First-principles data

Crystal & Symmetry & Theory & Result \\
\hline
Pd1 Sb1 U1 & P6$_{3}$/mmc, #194 & DFT (r2SCAN) & unsigned quadrupole coupling constant (QCC) of Sb 123 MHz; frequency of the uppermost Sb NQR line 36.9 MHz \\
Al1 La6 Sb2 & P-62m, #189 & r²SCAN+rVV10 & unsigned quadrupole coupling constant (QCC) of Sb 34.9 MHz; frequency of the uppermost Sb NQR line 10.5 MHz \\
SrCu2GeS4 & I-42m & DFT (r2SCAN) & unsigned quadrupole coupling constant (QCC) of Cu 28.3 MHz; frequency of the uppermost Cu NQR line 14.1 MHz; EFG tensor eigenvalue V$_{zz}$ for Ge 0.064 ×10²¹ V/m²; η of the EFG at Ge 0.00; unsigned quadrupole coupling constant (QCC) of Ge 0.302 MHz; frequency of the uppermost Ge NQR line 0.050 MHz \\
Mg2 Ni3 P1 & R-3m, #166 & DFT (r2SCAN) & unsigned quadrupole coupling constant (QCC) of Ni 20.2 MHz; frequency of the uppermost Ni NQR line 10.5 MHz; EFG tensor eigenvalue V$_{zz}$ for P -1.77 ×10²¹ V/m²; η of the EFG at P 0.00 \\